Computed values

ScPdAg (Cmcm); r²SCAN; mean interband ε″ (800–2500 nm) 31
Sc2BiTe (Pbcm); r2SCAN+rVV10; mean interband ε″ (800–2500 nm) 9.8
Hf2In5 (P4/mbm); r²SCAN; mean interband ε″ (800–2500 nm) 38
Ca2LaZn4Si4 (Immm); r²SCAN; mean interband ε″ (800–2500 nm) 15
Zr4Ni2Al5 (P2/m); r²SCAN; mean interband ε″ (800–2500 nm) 38
Y2Rh3In (P-3m1); r²SCAN; mean interband ε″ (800–2500 nm) 44
ZrTi3Sb2As2 (P3m1); r²SCAN; mean interband ε″ (800–2500 nm) 33
Ir2TiSn (I4/mmm); r²SCAN; mean interband ε″ (800–2500 nm) 25
Ba2Ga5Ge (Cmcm); r²SCAN; mean interband ε″ (800–2500 nm) 27
Ir4GaAl3 (P4/mmm); r²SCAN; mean interband ε″ (800–2500 nm) 25
Sr2ZnGa3Ge4 (P-4m2); r²SCAN; mean interband ε″ (800–2500 nm) 21
LaZnBi2 (P4/nmm); r2SCAN+rVV10; mean interband ε″ (800–2500 nm) 22
TiNiZn (P-62m); r²SCAN; mean interband ε″ (800–2500 nm) 37
ScPtGaSi (Amm2); r²SCAN; mean interband ε″ (800–2500 nm) 26
Hf2Al3 (Fdd2); r²SCAN; mean interband ε″ (800–2500 nm) 27
Sr2Pd3Bi3 (Immm); r2SCAN+rVV10; mean interband ε″ (800–2500 nm) 21
W4Mn3 (P6/mmm); r²SCAN; mean interband ε″ (800–2500 nm) 63
ScMn2Ni9 (P4/mmm); r²SCAN; mean interband ε″ (800–2500 nm) 37
ScIr2Ga (P4/mmm); r²SCAN; mean interband ε″ (800–2500 nm) 42
Pd3Ag4Bi (I4/mmm); r²SCAN; mean interband ε″ (800–2500 nm) 42
Zr6CON2 (R3); r²SCAN; mean interband ε″ (800–2500 nm) 32
SrIr4Sn6 (I-42m); r²SCAN; mean interband ε″ (800–2500 nm) 8.5
V2Co3Ga2 (R-3m); r²SCAN; mean interband ε″ (800–2500 nm) 23
SrCa2Rh6P6 (Immm); r²SCAN; mean interband ε″ (800–2500 nm) 32